{"formula": "HfCr2InK2Se8", "sg": "C2/m, no. 12", "xc": "r2SCAN meta-GGA", "crystal density [g cm⁻³]": 4.68, "formation energy with respect to competing phases [meV atom⁻¹]": 41, "atomisation energy per atom [eV/atom]": 3.78, "electronic DOS g(EF) [per eV per atom]": 0.33}
{"formula": "palladium tin telluride PdSnTe", "sg": "Pbca, no. 61", "xc": "r2SCAN meta-GGA", "crystal density [g cm⁻³]": 8.14, "formation energy with respect to competing phases [meV atom⁻¹]": -55, "atomisation energy per atom [eV/atom]": 3.66, "electronic DOS g(EF) [per eV per atom]": 0.16}
{"formula": "intermetallic Mn2Fe5Al", "sg": "R-3m, no. 166", "xc": "r2SCAN meta-GGA", "crystal density [g cm⁻³]": 6.87, "formation energy with respect to competing phases [meV atom⁻¹]": 148, "atomisation energy per atom [eV/atom]": 4.13, "electronic DOS g(EF) [per eV per atom]": 0.80}
{"formula": "ScMnCoSbO6", "sg": "R3, no. 146", "xc": "r2SCAN meta-GGA", "crystal density [g cm⁻³]": 5.54, "formation energy with respect to competing phases [meV atom⁻¹]": 63, "atomisation energy per atom [eV/atom]": 5.30}